First-principles data

When HfMo2 [Fd-3m] is calculated with r2SCAN, the volume of the conventional unit cell is 430.6 Å³, the number of formula units Z is 8 and the volume per atom is 17.94 Å³.